| Formula | Space group | Functional | Average volume per atom [Å³/atom] |
|---|---|---|---|
| Be1 Cu2 Ge1 Se4 | Amm2, orthorhombic | optPBE-vdW | 21.4 |